DFT results

CaScRuH6 in F-43m
functional: r²SCAN
magnetic moment per atom: 0.07 μB/atom

intermetallic Mn2CoNi in P4/mmm, no. 123, (110) surface, 6.1 Å film
functional: GGA-PBEsol
magnetic moment per atom: 2.08 μB/atom

BrNTi in Pca21, no. 29
functional: HSE06+D3
magnetic moment per atom: 0.00 μB/atom

intermetallic ZrNb in Pm-3m, no. 221
functional: r²SCAN
magnetic moment per atom: 0.00 μB/atom

hafnium tantalum silicide HfTaSi in P4/nmm, no. 129
functional: r²SCAN
magnetic moment per atom: 0.00 μB/atom

scandium tungsten oxide ScWO4 in Cmmm, no. 65
functional: r2SCAN+U
magnetic moment per atom: 0.00 μB/atom

rubidium nickel rhodium oxide Rb4Ni3RhO8 in Amm2, no. 38
functional: r²SCAN
remark: the magnetic order is undecided
magnetic moment per atom: 0.00 μB/atom

HfSSc2Se3 in Amm2, no. 38
functional: r2SCAN+rVV10
magnetic moment per atom: 0.00 μB/atom

As2O in Pmmn
functional: r²SCAN
magnetic moment per atom: 0.00 μB/atom

BiPSeS3 in P-1
functional: r2SCAN+D4
magnetic moment per atom: 0.00 μB/atom

La3AsS3 in C2
functional: r2SCAN+rVV10
magnetic moment per atom: 0.00 μB/atom

YRe2 in P63/mmc
functional: GGA-PBE
magnetic moment per atom: 0.00 μB/atom